TiCoNiGa (F-43m) by r²SCAN → Bader partial charge averaged over Ti sites 1.37 e, Bader partial charge averaged over Co sites -0.56 e, Bader partial charge averaged over Ni sites -0.75 e, Bader partial charge averaged over Ga sites -0.07 e
TlCeZnTe3 (Cmcm, #63) by HSE06 → computed direct gap Eg^dir 2.24 eV
Mg4RhPd (P4/mmm, #123) by PET-OMAD-S (machine-learned potential) → bulk modulus B0 66 GPa
MgCr4S8 (R3m, #160) by r²SCAN → unscreened plasma frequency 0.62 eV, root-mean-square Fermi velocity 1.31 ×10⁵ m/s, ρλ 205 ×10⁻¹⁶ Ω m², smallest principal plasma frequency 0.61 eV, Drude plasma energy (maximum over directions) 0.63 eV, figure of merit ρλ along the optimal transport axis 191 ×10⁻¹⁶ Ω m²
TaSe2 (P-1) by r2SCAN+rVV10 → net spin magnetisation including spin-orbit coupling 0.06 μB per formula unit
Zn6Te5S (I222) by HLE17 → computed Eg 1.03 eV
Fe5(PO4)4 (P-1) by r2SCAN+U → largest site-resolved magnetic moment 4.01 μB, volume magnetization μ0M 0.00 T, energy gain of the FM state over the most stable alternative spin configuration -8 meV per magnetic atom
Mg7MnO8 (P4/mmm, #123), uniaxially strained by +1% along [110] by MACE-MPA-0+D3(BJ) (machine-learned potential) → V/N 9.7 Å³/atom
ordered Cd0.5Zn0.5Te (P3m1, #156), antisite Te on the Cd sublattice (Te_Cd), Δμ at the growth limit of lowest defect ΔHf by r2SCAN+rVV10 with HSE06 band edges (remark: further charges may be stable) → defect formation energy of the +2 charge state for EF at the valence band edge 1.01 eV, defect formation energy of the +1 charge state for EF at the valence band edge 1.11 eV, defect formation energy of the 0 charge state for EF at the valence band edge 1.55 eV, defect formation energy of the -1 charge state for EF at the valence band edge 2.76 eV, defect formation energy of the -2 charge state for EF at the valence band edge 3.84 eV
V3MnAl2 (P4mm) by r²SCAN → Curie temperature 1610 K, magnetic transition temperature from mean-field theory (MFT) 3100 K, Curie-Weiss temperature θCW -2330 K, energy width of the spin-wave spectrum 847 meV
Au4InGaSn2 (Imma) by r²SCAN → bulk resistivity times mean free path along the axis where the product is largest 9.38 ×10⁻¹⁶ Ω m²
LaCuAl (C2/m, #12) by r²SCAN → imaginary part of the interband dielectric function at 3 eV 12, imaginary part of the interband dielectric function at 5 eV 7.0
C17H14O2 (Cc, #9) by r2SCAN+rVV10 → Bader partial charge averaged over C sites 0.05 e, Bader partial charge averaged over H sites 0.11 e, Bader partial charge averaged over O sites -1.21 e
Th2RuB10 (Pbam) by r²SCAN → real part of the dielectric constant at a wavelength of 633 nm 5.3, imaginary permittivity ε″ at 633 nm 11
As14Be2Te19 (P1), far pair by rVV10 (remark: doubtful: the cells may differ in a second way, such as a distortion that only some of them made, so their differences needn't come from the stated change) → defect–defect interaction energy (negative if attractive) -2.416 eV
MgZnPtO4 (Imma, #74) by r²SCAN → formation energy relative to the convex hull 0.0 meV per atom, E_coh 4.54 eV per atom, density ρ 7.53 g cm⁻³, DFT+SOC formation energy -1.659 eV per atom
h-BN, defect pair of antisite B on the N sublattice and antisite B on the N sublattice (B_N–B_N) by r²SCAN (remark: B_N(+1) may not be converged) → binding energy for (B_N–B_N)• formed from B_N× + B_N• (> 0 is attractive) 3.51 eV
Sc2MnPd (P4/mmm) by r²SCAN → Bader partial charge averaged over Sc sites 1.45 e, Bader partial charge averaged over Mn sites -1.14 e, Bader partial charge averaged over Pd sites -1.76 e
FePd3 (Pmmn) by r²SCAN → V/N 14.4 Å³/atom
Sc4PdPtCu2 (R-3m, #166) by r²SCAN → Sc 3d projected DOS at the Fermi level (states/eV per Sc atom) 0.75, Pd 4d projected DOS at the Fermi level (states/eV per Pd atom) 0.20, Pt 5d projected DOS at the Fermi level (states/eV per Pt atom) 0.18, Cu 3d projected DOS at the Fermi level (states/eV per Cu atom) 0.13
Sc4Pd2AgGa (R-3m, #166) by r²SCAN → DOS(EF) 0.59 per eV per atom
InGa9Sn2 (P4/mmm) by r²SCAN → shortest Ga–Ga distance 2.80 Å, dNN(In–Ga) 2.80 Å, dNN(Ga–Sn) 3.00 Å
Sc6AsP3S2 (C2/m, #12) by r²SCAN → C44 93.6 GPa, C55 64.0 GPa, C66 60.3 GPa, C15 15.7 GPa, C25 -8.1 GPa, C35 -6.2 GPa
C18H24CdN10O6 (P-1, #2), electron transport by HSE06 + spin-orbit coupling (remark: The electrons are so heavy that they may hop rather than move in bands, which the calculation assumes) → S at carrier concentration 1e+18 cm⁻³ and T = 900 K -770 μV K⁻¹, S at carrier concentration 1e+19 cm⁻³ and T = 900 K -572 μV K⁻¹, S at carrier concentration 1e+20 cm⁻³ and T = 900 K -372 μV K⁻¹, S at carrier concentration 1e+21 cm⁻³ and T = 900 K -164 μV K⁻¹
Sr2GeSe4 (Ama2), F on Se's site, site 4b at 0.25 0.08 0.81 by r2SCAN+rVV10 with HSE06 band edges (remark: further charges may be stable) → ZPL position for hole capture by a center of charge -1 1.61 eV, reorganisation energy λ for hole capture by a centre of charge -1 0.78 eV, ⟨ħω⟩ (h⁺ capture, initial q = -1) 21 meV, lower bound to the Huang-Rhys S factor for hole capture at a centre in charge state -1 37.9, classical barrier ΔEb for non-radiative hole capture in the -1 charge state 0.22 eV, luminescence peak if a centre of charge -1 captures a hole radiatively 0.83 eV
LaNi2BiC (Cmcm, #63) by rSCAN → N(E) within ~0.2 eV of EF 0.691 states/eV per atom
In3VO6 (R-3, #148) by r2SCAN+U → Curie temperature 3.3 K, magnetic transition temperature from mean-field theory (MFT) 4.5 K, Curie-Weiss temperature θCW 3.6 K, energy width of the spin-wave spectrum 2.7 meV, magnon stiffness constant D 5.2 meV Å², micromagnetic exchange constant 0.03 pJ/m
Rb2TcI2Br4 (C2/m, #12) by r2SCAN+rVV10 shifted to the HSE06 gap → n(0) 2.15, electronic contribution to the dielectric constant 4.60, index of refraction at 589 nm 2.40, birefringence in the long-wavelength limit 0.147, optical birefringence at 589 nm 0.261, optical absorption edge at 1 μm⁻¹ (direct transitions only) 2.54 eV
MgNi2Zn2 (P4/mbm, #127) by r²SCAN → avg. Bader vol. (Mg) 6.1 Å^3, avg. Bader vol. (Ni) 16.2 Å^3, avg. Bader vol. (Zn) 13.7 Å^3
C10H14Br2ClN (P-1, #2) by r2SCAN+rVV10 → C11 17.3 GPa, C12 8.6 GPa, C13 12.0 GPa, C22 18.2 GPa, C23 11.0 GPa, C33 14.3 GPa
LiFe(SO4)F (P-1, #2) by r2SCAN+U → bulk modulus B0 74 GPa
Y3ScO6 (Ia-3, #206), p-type conduction by r2SCAN + spin-orbit coupling (remark: The holes are so heavy that they may hop rather than move in bands, which the calculation assumes) → peak τ-scaled power factor σS²/τ at 300 K 13 ×10¹⁰ W/(m K² s), peak τ-scaled power factor σS²/τ at 600 K 15 ×10¹⁰ W/(m K² s), peak τ-scaled power factor σS²/τ at 900 K 16 ×10¹⁰ W/(m K² s)